Calculated properties

With DFT-LDA, we obtain for Ti₃S₄SeTe (space group P3m1, #156) a volume of the unit cell (9 atoms) of 170.3 Å³.

Calculations on Pb₂Co₃Ir₃Mn₃Si (space group Imm2, #44) with MACE-MPA-0 (machine-learned potential) (remark: doubtful: it relaxed to a cell whose proportions differ from the given one's by over 8%) yield a unit cell volume (24 atoms) of 353.0 Å³ and a volume per atom of 14.71 Å³.

Calculations on Ga₅InNAs₅ (space group P3m1, #156) with GFN1-xTB (tight binding) yield a conventional cell volume (12 atoms) of 265.4 Å³.

Calculations on CsNiF3 (space group Pm-3m) with DFT (PBEsol) (remark: not the ground state) yield a volume of the conventional unit cell of 71.97 Å³, a number of formula units Z of 1 and a volume per atom of 14.39 Å³.

With HISS, we obtain for CdCu₂SiSeTe₃ (space group Cm, #8) a volume of the unit cell (16 atoms) of 424.2 Å³ and a volume per atom of 26.51 Å³.

With PET-MAD-S 1.6 (machine-learned potential), we obtain for Mg2HfPb (space group P4/mmm) a cell volume V of 88.26 Å³, a number of formula units Z of 1 and a volume per atom of 22.06 Å³.

With WC, we obtain for WSiC₂ (space group P3m1, #156) a cell volume V of 46.25 Å³, a number of formula units Z of 1 and a volume per atom of 11.56 Å³.

Calculations on Na₂SiB₃ (space group R3̄m, #166) with r2SCAN+rVV10 yield a conventional cell volume (hexagonal axes) of 523.8 Å³ and a number of formula units Z of 6.

With DFT (PBEsol), we obtain for Pt₅Mo (space group Cmmm, #65) a volume of the unit cell of 180.0 Å³, a number of formula units Z of 2 and a volume per atom of 15.00 Å³.

With DFT (PBEsol), we obtain for Hg₄BeS₃Te₂ (space group R3m, #160) a unit cell volume (hexagonal axes) of 790.3 Å³, a number of formula units Z of 3 and a volume per atom of 26.34 Å³.

With r2SCAN+rVV10, we obtain for rubidium tetrachlorozincate (space group Pnma, #62) a conventional cell volume (Z = 4) of 819.3 Å³.

With MACE-MPA-0 (machine-learned potential), we obtain for TlKBr₂ (space group P3̄m1, #164) a cell volume of 152.3 Å³, a number of atoms in the cell of 4 and a volume per atom of 38.08 Å³.

Calculations on AlFeLiH₆ (space group R3, #146) with DFT (r2SCAN) yield a unit cell volume (hexagonal axes) of 205.7 Å³ and a number of atoms in the cell of 27.

With PET-MAD-S 1.6 (machine-learned potential), we obtain for Cs₃PoF (space group Pm3̄m, #221) a cell volume (5 atoms) of 200.8 Å³.

Calculations on La2ScPd3Ga4 (space group P-4m2) with DFT (r2SCAN) yield a unit cell volume of 205.8 Å³, a number of atoms in the cell of 10 and a volume per atom of 20.58 Å³.

Calculations on In2BiSbS2 (space group Cm) with r2SCAN+D3(BJ) yield a cell volume of 358.1 Å³, a number of atoms in the cell of 12 and a volume per atom of 29.85 Å³.

With GAM, we obtain for Sn₂PbMgTe₄ (space group Cmmm, #65) a cell volume (16 atoms) of 554.7 Å³.

Calculations on ordered Hf₀.₂₅Zr₀.₂₅Ti₀.₅Si (space group Pmmm, #47) with WC yield a cell volume of 127.2 Å³ and a number of atoms in the cell of 8.

With PET-OMat-S (machine-learned potential), we obtain for CoRu₉ (space group P6̄m2, #187) a unit-cell volume of 135.1 Å³, a number of atoms in the cell of 10 and a volume per atom of 13.51 Å³.

Calculations on ThInSe₃ (space group P3̄m1, #164) with r2SCAN+rVV10 yield a unit cell volume (Z = 2) of 319.5 Å³.

With DFT (r2SCAN), we obtain for Be3Si2O7 (space group R32) a volume of the unit cell (hexagonal axes, 36 atoms) of 389.9 Å³ and a volume per atom of 10.83 Å³.

Calculations on Na2Ba3Ca5B6N12 (space group R-3m) with hybrid DFT (HSE06) yield a unit cell volume (hexagonal axes, 84 atoms) of 1303 Å³.

Calculations on GaInNAs (space group R3m, #160) with DFT (PBEsol) yield a unit-cell volume (hexagonal axes, Z = 3) of 227.9 Å³.

Calculations on CaSn (space group Cmcm) with PET-OMAD-S (machine-learned potential) yield a volume of the unit cell (Z = 4) of 234.4 Å³.

With DFT (r2SCAN), we obtain for Al₄WTi₅ (space group P4/mmm, #123) a unit cell volume of 160.9 Å³, a number of atoms in the cell of 10 and a volume per atom of 16.09 Å³.

With DFT (PBEsol), we obtain for alpha-titanium a unit cell volume of 33.46 Å³ and a number of atoms in the cell of 2.

With vdW-DF-cx, we obtain for Zr2TiS6 (space group C2/m) a cell volume V (18 atoms) of 379.0 Å³ and a volume per atom of 21.06 Å³.

Calculations on ordered Sn₀.₂₅Si₀.₇₅ (space group R3m, #160) with TPSS yield a unit cell volume (hexagonal axes, 12 atoms) of 285.6 Å³.

With DFT (PBEsol), we obtain for AlGa₂Sb₃ (space group I4̄m2, #119) a unit cell volume (Z = 2) of 346.1 Å³.

With r2SCAN+D3(BJ), we obtain for Ag₂BaS₂ (space group P3̄m1, #164) a conventional cell volume of 118.9 Å³ and a number of atoms in the cell of 5.

With DFT (PBEsol), we obtain for Ta2Ni5Pd (space group P4/mmm) a unit-cell volume of 99.68 Å³, a number of atoms in the cell of 8 and a volume per atom of 12.46 Å³.

With DFT (r2SCAN), we obtain for silver zinc phosphate (space group I4̄, #82) a cell volume V (14 atoms) of 189.5 Å³ and a volume per atom of 13.53 Å³.